DFT results

r²SCAN gives a neutral vacancy on the Ga sublattice in Fe₁₃Ga₃ (Amm2, no. 38) (Wyckoff position 2b (0.5, 0, 0.53), in the Ga-rich limit) an unrelaxed defect formation energy of 2.58 eV.

r2SCAN+rVV10 with HSE06 band edges gives As substituting for S in BS₂ (P2₁/c, no. 14) (Wyck. 4e, frac. coords [0.39, 0.74, 0.78]) a ZPL (h⁺ capture at q = -1) of 2.14 eV, a lattice relaxation energy for hole capture by the -1 charge state of 0.15 eV, a mean phonon energy Eph for capture of a hole by the -1 charge state of 87 meV, a classical hole capture barrier from the configuration coordinate diagram (initial charge -1) of 6.50 eV, a vertical emission energy for radiative hole capture by the -1 state of 1.99 eV and an emission linewidth at 300 K for hole capture by the -1 charge state of 0.28 eV.

GGA-PBEsol predicts that Nb₃TiO₈ (Pmmm, no. 47) has a N(E) within ~0.4 eV of EF of 0.508 states/eV per atom.

r²SCAN gives In₂Te (P-3m1, no. 164) a lattice parameter a of 4.388 angstrom and a cell parameter along the c axis of 5.586 angstrom.

PBEsol+SOC gives InGaAlVAs₄ (Pm, no. 6) a max. atomic spin moment ms of 1.874 Bohr magnetons and a magnitude of the largest atomic orbital magnetic moment of 0.037 Bohr magnetons.

HSE predicts that the (110) surface of CrCo5Ga4 (P4/mmm) (4.0 Å film) has a N(E) within ~0.2 eV of EF of 0.269 states/eV per atom, a spin polarisation of the electronic states near the Fermi level of 8.82 % and a max. atomic spin moment ms of 2.102 Bohr magnetons.

DFT-LDA gives Cs₂SrPb₂Se₂S₂ (C2/m, no. 12) a mean atomic volume of 31.8 Å³/atom.

r2SCAN+rVV10 predicts that CuHgPaTe₃ (P2₁/m, no. 11) has a ΔEf of -0.51 eV atom⁻¹.

r²SCAN gives NaGdMo₂O₈ (I-4, no. 82) a conduction-band density-of-states effective mass of 2.5 m₀, an effective conduction band density of states (300 K) of 1e+20 cm⁻³, a CB1–CB2 separation within the CBM spin channel of 0.29 eV, an energy distance to the bottom of the conduction band of opposite spin of 0.09 eV, an effective mass (holes) of 3.3 m₀ and a hole density-of-states effective mass of 4.6 m₀.

HSE gives a vacancy of Be next to interstitial H in wurtzite BeO (P63mc) a binding energy (isolated defects minus complex) for (V_Be-Hᵢ)• from V_Be× + Hᵢ• of 2.10 eV, a binding energy (isolated defects minus complex) for (V_Be-Hᵢ)× from V_Be′ + Hᵢ• of 2.99 eV, a binding energy (isolated defects minus complex) for (V_Be-Hᵢ)′ from V_Be′′ + Hᵢ• of 3.81 eV and a binding energy (isolated defects minus complex) for (V_Be-Hᵢ)′′′ from V_Be′′ + Hᵢ′ of -0.92 eV.

r²SCAN gives a chemically disordered alloy of Ba₂YRu₀.₇₅Ir₀.₂₅O₆ (Fm-3m, no. 225) a mixing enthalpy of 0.7 meV per atom, an interaction parameter Ω of 0.037 eV per shared site, a crystallographic density Dx of 6.65 g/cm3 and a departure of the cell volume from Vegard's law (positive if larger) of -0.1 %.

r2SCAN+U+rVV10 gives CrF₃·3H₂O (R3m, no. 160) a ⟨q_Bader⟩(Cr) of 2.03 e, a ⟨q_Bader⟩(O) of -1.26 e, a ⟨q_Bader⟩(H) of 0.67 e and a ⟨q_Bader⟩(F) of -0.75 e.

r2SCAN+rVV10 with HSE06 band edges gives Mg substituting for Tb in Rb₂TbScTe₄ (P2/m, no. 10) (under the most favorable growth conditions for the defect) (remark: further charges may be stable) a formation energy at the VBM for charge state 0 of 0.86 eV and a formation energy at the VBM for charge state -1 of 0.98 eV.

r²SCAN gives KIF2 (P63/mmc) (+1.5% biaxial strain in the (10-10) plane) a frequency of the lowest Γ-point optical mode (negative values denote imaginary frequencies) of -32.68 cm-1.

HSE predicts that Ni₆SnTeSe (I4mm, no. 107) has a maximum absolute local magnetic moment on Ni (atomic-sphere integration) of 0.83 Bohr magnetons.

r²SCAN gives Na₃SiO₃(OH)·H₂O (P2₁/c, no. 14) a band gap pressure coefficient of 110 meV/GPa, a calculated ∂Eg/∂(ln V) of -5.69 eV, a calculated slope of the minimum direct gap vs. ln(V/V0) of -5.77 eV and a hydrostatic bulk modulus of 51.8 GPa.

r²SCAN gives BeP₂N₄ (R-3, no. 148) a B/G of 1.59, a P-wave velocity VP of 11.6 km/s, a transverse sound velocity of 6.77 km/s, a mean acoustic wave velocity of 7.51 km/s, a θD of 1064 K and a minimum lattice thermal conductivity of 3.2 W/m-K.

r²SCAN predicts that Y₃Sc₂S₇ (Cm, no. 8) has an Y 4d orbital occupancy per atom of 1.8, a Sc 3d orbital occupancy per atom of 1.7, a S 3p orbital occupancy per atom of 4.8 and a centroid of the occupied S 3p PDOS (EF = 0) of -4.38 eV.

HSE predicts that ordered Mg₂Sn₀.₇₅Si₀.₂₅ (Pm-3m, no. 221) has a calculated energy band gap of 0.34 eV.

r²SCAN predicts that Y₂ScHfP₄ (P2/m, no. 10) has an optical absorption per unit volume of a small spherical particle in water between 400 and 700 nm of 12 μm²/μm³ and an optical absorption per unit volume of a small spherical particle in water between 700 and 1350 nm of 10 μm²/μm³.

r2SCAN+U+rVV10 predicts that CoBr₂·2H₂O (C2/m, no. 12) has a heat capacity per unit mass at constant volume and 298 K of 0.587 kJ/(kg K).

r2SCAN with HSE06 band edges predicts that a native O interstitial in TlCd(NO₂)₃ (R3, no. 146) (host decomposition products as atomic reservoirs) has a defect formation energy with EF halfway between the VBM and CBM of 1.49 eV.

r2SCAN with HSE06's shift predicts that glassy Si₂₄.₉Zr₇.₁Al₁.₇O₆₆.₄ (remark: a learned potential made the glass) has a calculated Tauc bandgap Eg of 5.956 eV and a n (λ = 633 nm) of 1.620.

r2SCAN+U+rVV10 gives CsCuCo₂Cl₆ (C2/c, no. 15) a ΔEf of -1.19 eV atom⁻¹.